samarium oxybromide (SmOBr) (space group P4/nmm) / GGA-PBE / density: 5.64 g/cc / decomposition energy (negative if stable): -97 meV per atom; vs experimental value: density 6.616 g/cm³
SrBeGe2S6 (space group I4/mcm) / r²SCAN / density: 3.01 g/cc / decomposition energy (negative if stable): 2 meV per atom / cohesive energy of the solid: 4.10 eV atom⁻¹
TlH5P2O8 (space group C2/c) / r2SCAN+rVV10 / density: 3.73 g/cc / decomposition energy (negative if stable): -5 meV per atom / cohesive energy of the solid: 4.42 eV atom⁻¹
Sn2GeSiO8 (space group P2/m) / GGA-PBEsol / density: 6.222 g/cc / mean distance to the closest neighbouring atom: 1.886 angstrom / lattice constant a: 4.545 angstrom / lattice parameter b: 3.006 angstrom / unit-cell parameter c: 9.106 angstrom / lattice angle β of the conventional cell: 91.22 degrees
BaIn2Te4 (space group I-42d) / r²SCAN / density: 5.14 g/cc / decomposition energy (negative if stable): 94 meV per atom / cohesive energy of the solid: 3.16 eV atom⁻¹
CuBe2GaS4 (space group I-4) / r²SCAN / density: 3.55 g/cc / decomposition energy (negative if stable): 16 meV per atom / cohesive energy of the solid: 4.22 eV atom⁻¹
CsHgScS3 (space group Cmcm) / r2SCAN+rVV10 / density: 5.00 g/cc / decomposition energy (negative if stable): 69 meV per atom / cohesive energy of the solid: 3.89 eV atom⁻¹
Rb2Ba2Te3 (space group I213) / r2SCAN+rVV10 / density: 4.76 g/cc / cohesive energy of the solid: 3.63 eV atom⁻¹
PbBiSbTe4 (space group R3m) / r²SCAN / density: 7.11 g/cc / decomposition energy (negative if stable): 5 meV per atom / cohesive energy of the solid: 2.67 eV atom⁻¹
Cu2Mn3F10 (space group P-1) / r2SCAN+U / density: 4.21 g/cc / decomposition energy (negative if stable): 46 meV per atom
HgF2 (space group Pnma) / r²SCAN / density: 10.19 g/cc / decomposition energy (negative if stable): 9 meV per atom / cohesive energy of the solid: 2.35 eV atom⁻¹; vs experimental value: HgF2 (Fm-3m): cohesive energy 2.25 eV per atom (heats of formation)
LiNbBr6 (space group R-3) / r2SCAN+D4 / density: 4.31 g/cc
TmAlCO (space group P63mc) / r²SCAN / density: 7.23 g/cc / decomposition energy (negative if stable): 14 meV per atom
Mg4Ni2SiO8 (space group I4/mmm) / r2SCAN+U / density: 4.32 g/cc / decomposition energy (negative if stable): 40 meV per atom
Pb4Fe2O7 (space group C2/m) / r2SCAN+U / density: 8.58 g/cc / decomposition energy (negative if stable): 95 meV per atom
RaPt2 (space group Fd-3m) / r²SCAN / density: 15.31 g/cc / decomposition energy (negative if stable): 29 meV per atom / cohesive energy of the solid: 4.96 eV atom⁻¹ / total DOS at the Fermi energy: 0.49 per eV per atom
Ge (space group P-6m2), no spin / r²SCAN / density: 5.25 g/cc / cohesive energy of the solid: 3.72 eV atom⁻¹ / total DOS at the Fermi energy: 0.134 per eV per atom; vs experimental value: Ge (Fd-3m): cohesive energy 377 kJ/mol, or 3.91 eV per atom (heat of atomization); Ge (diamond, Fd-3m): density 5.36 g/cm³ (293 K)
zinc thioaluminate (ZnAl2S4) (space group I-42m) / r²SCAN / density: 2.84 g/cc / decomposition energy (negative if stable): 15 meV per atom / cohesive energy of the solid: 4.11 eV atom⁻¹; vs experimental value: ZnAl2S4 (P63mc): density 2.6 g/cm³
B8O9S3 (space group P1) / GGA-PBE / density: 0.82 g/cc / decomposition energy (negative if stable): -4 meV per atom / cohesive energy of the solid: 6.25 eV atom⁻¹
PaNiSi (space group P63/mmc) / r²SCAN / density: 9.95 g/cc / cohesive energy of the solid: 5.94 eV atom⁻¹ / total DOS at the Fermi energy: 0.925 per eV per atom
IrZn (space group P-6m2) / r²SCAN / density: 15.46 g/cc / decomposition energy (negative if stable): 20 meV per atom / cohesive energy of the solid: 4.52 eV atom⁻¹ / total DOS at the Fermi energy: 0.37 per eV per atom
MgMnCu2P2 (space group Pmn21) / r²SCAN / density: 5.23 g/cc / decomposition energy (negative if stable): 22 meV per atom / cohesive energy of the solid: 3.67 eV atom⁻¹
Rh2CoSn (space group I4/mmm) / r²SCAN / density: 10.83 g/cc / cohesive energy of the solid: 4.98 eV atom⁻¹ / total DOS at the Fermi energy: 0.347 per eV per atom
double perovskite K2LiInF6 / r²SCAN / density: 3.77 g/cc / decomposition energy (negative if stable): -16 meV per atom / cohesive energy of the solid: 4.13 eV atom⁻¹